First-principles data

According to r²SCAN, Gd₂Ge₂O₇ [P4₁2₁2] (at 600 K) has a lattice thermal conductivity of 1.9 W/(m K), an isotopically pure lattice thermal conductivity of 1.9 W/(m K), a lattice thermal conductivity in 100 nm grains of 1.6 W/(m K), a lattice thermal diffusivity of 0.68 mm²/s, an isochoric heat capacity of 2.81 MJ/(m³ K) and a heat capacity weighted anharmonic linewidth percent of frequency of 4.6.
At the r2SCAN+rVV10 level, Cs3La2DySe6 [C2/m] shows an electron density of states mass of 1.3 m_e, an effective density of conduction states at 300 K of 3.6e+19 per cm³, a distance to the next conduction band of 0.31 eV, a hole mass of 1.0 m_e, a hole density of states mass of 1.9 m_e and an effective density of valence states at 300 K of 6.7e+19 per cm³.
At the r2SCAN+rVV10 level, P63mc GaN(10-10) on Pmc21 ScAlN2(010) [wurtzite (10-10)] shows a work of separation of 3.93 J/m², a shortest distance across of 1.99 Å and an interface dipole of 2.36 eV.
At the r²SCAN level, ScZn₅Zr₂ [I4/mmm] shows a formation energy of -0.3 eV per atom.
According to r²SCAN, Al₂CoFe₂IrTi₂ [P4̄m2] has a nearest neighbours (Ti–Co) of 2.51 Å, a nearest neighbours (Ti–Fe) of 2.51 Å, a nearest neighbours (Fe–Al) of 2.52 Å and a nearest neighbours (Ir–Al) of 2.55 Å.
At the r2SCAN with HSE06 band edges level, Mg_{Al} in AlGaO₃ [R32] shows a zero phonon line (electron capture at charge 0) of 4.84 eV, a relaxation energy (electron capture at charge 0) of 1.18 eV, a mean phonon energy (electron capture at charge 0) of 64 meV, a lower bound on the Huang Rhys factor (electron capture at charge 0) of 18.5, a classical barrier to nonradiative capture (electron capture at charge 0) of 2.84 eV and an emission peak if radiative (electron capture at charge 0) of 3.66 eV.
According to r²SCAN, Na₃Pu₃S₈Sn [R3̄m] has a formation energy of -1.6 eV per atom.
At the r²SCAN level, CoCrSiV [F4̄3m] shows an interband ε2 (3 eV) of 29 and an interband ε2 (5 eV) of 10.
According to r2SCAN+rVV10, O₄Rh₂Zn [Fd3̄m] has a formation energy of -1.2 eV per atom.
According to r2SCAN+rVV10, the matlockite-type LaOCl(001)–Ir(001) interface has a spacing of 2.36 Å.
At the HSE level, Cd₂SSe₄Zn₃ [R3m] shows a formation energy of -0.8 eV per atom.
According to r²SCAN, a (101̄1)-oriented surface of CrInO₃ [R3̄] (8.6 Å film) has a surface energy of 1.8 J/m².
According to MACE-MPA-0 (machine-learned potential), MgCd2ZnS4 [R3m] has a formation energy of -0.9 eV per atom.
According to r²SCAN, ordered Ba₀.₅Sr₁.₅Zn [C2/m] has a mean Bader charge (Ba) of 0.82 e, a mean Bader charge (Sr) of 0.71 e and a mean Bader charge (Zn) of -1.47 e.
At the GGA-PBEsol level, AuCl₇PbSn [P1] shows a lowest optical phonon at the zone centre (negative if imaginary) of 33.82 cm⁻¹.
According to HSE, HfN₄Se₂Zr₃ [Cm] has a computed band gap of 1.2 eV.
At the r²SCAN level, a (1 0 0)-oriented surface of Co₁₄Pt [P4₂/mnm] shows a surface energy of 2.2 J/m².
According to Stillinger-Weber (force field), Zn2Cd3HgS4Se2 [P1] has a transverse speed of sound in a polycrystal of 2.503 km/s and an elastic Debye temperature of 287.5 K.
According to r²SCAN, Pu2C3-type C₃Th₂ has a ratio of the second-greatest to the greatest of the three principal plasma energies of 1, a share of sunlight that a flat surface absorbs of 49 %, a transmittance of daylight through a film 10 nm thick of 25 %, a plasmonic quality −ε1/ε2 at 633 nm of 0.00, a reflectance at 633 nm of 44 % and a contrast of the reflectance between polarisations at 633 nm of 0 points.
According to r²SCAN, CoNiSi₄ [R3̄m] has a formation energy of -0.4 eV per atom.
At the r²SCAN level, CuSc₂Si [Amm2] shows a colour CIELAB (L*) of 77, a colour CIELAB (a*) of -1, a colour CIELAB (b*) of 10 and a colour CIELAB (C*) of 10.
According to r2SCAN+rVV10, P-3m1 Ac2O3(0001) on P-3m1 CaMg2Sb2(0001) has a work of separation of 1.00 J/m², a shortest distance across of 2.01 Å and an interface dipole of -0.91 eV.
According to r²SCAN, CoFe₃Sc₂ [P4₃32] has a largest atomic moment of 2.61 μB, a magnetisation of 0.90 T, a size of the spin polarisation at Fermi level of 25 % and a lead of parallel spins over the best other order of 207 meV per magnetic atom.
At the r²SCAN level, BNNb₂ [Cmcm] shows a shear modulus of 187 GPa and a Young's modulus of 465 GPa.
At the DD-RSH-CAM level, V_{O} in BaLu₂O₄ [Pnma] (site 4c at 0.07 0.25 0.57) (remark: further charges may be stable) shows a transition level above valence band (+2/+1) of 3.81 eV, a transition level below conduction band (+2/+1) of 2.25 eV, a transition level above valence band (+1/0) of 4.94 eV and a transition level below conduction band (+1/0) of 1.11 eV.
According to r2SCAN+rVV10, Br₆OsTl₂ [I4/mmm] has a mean Bader basin volume (Tl) of 30.7 Å³, a mean Bader basin volume (Os) of 15.1 Å³ and a mean Bader basin volume (Br) of 31.2 Å³.
At the r2SCAN+rVV10 level, Rb2TcI5Br [I4mm] shows a quadrupole coupling size (Tc) of 4.49 MHz, a highest NQR line (Tc) of 0.748 MHz, a field gradient Vzz (Br) of 30.0 ×10²¹ V/m², a field gradient's asymmetry (Br) of 0.00, a quadrupole coupling size (Br) of 224 MHz and a highest NQR line (Br) of 112 MHz.
According to r²SCAN, Cu₃LaS₃ [P3̄1m] has a rms displacement at 298 K (La, c) of 0.084 Å, a rms displacement at 298 K (La, perpendicular to c) of 0.085 Å, a rms displacement at 298 K (Cu, c) of 0.122 Å, a rms displacement at 298 K (Cu, perpendicular to c) of 0.124 Å, a rms displacement at 298 K (S, c) of 0.093 Å and a rms displacement at 298 K (S, perpendicular to c) of 0.090 Å.
According to r²SCAN, vanadium at the Cr position in CrMo₂W [P4/mmm] (1 in 8) has a lattice constant a of 3.094 Å, a lattice constant c of 6.174 Å, a mean distance from the doped site to its 8 nearest neighbours of 2.657 Å and a change in volume per atom of 0.270 %.
According to r2SCAN+rVV10 with HSE06 band edges, V_{N} in INTh [P4/nmm] (remark: further charges may be stable) has a unpaired electrons (charge +3) of 0.00, a unpaired electrons (charge +2) of 1 and a unpaired electrons (charge +1) of 0.00.
At the r²SCAN level, F₇RhZn [Imma] shows an electron density of states mass of 28 m_e, an effective density of conduction states at 300 K of 3.7e+21 per cm³, a distance to the next conduction band of its spin of 0.00 eV, a hole mass of 15 m_e, a hole density of states mass of 16 m_e and an effective density of valence states at 300 K of 1.5e+21 per cm³.
According to PBE0, Si_{Al}–C_{O} in α-Al₂O₃ has a transition level above valence band (+3/+2) of 2.64 eV, a transition level above valence band (+2/+1) of 2.83 eV, a transition level above valence band (+1/0) of 3.47 eV, a transition level above valence band (0/-1) of 5.16 eV and a transition level above valence band (-1/-3) of 7.94 eV.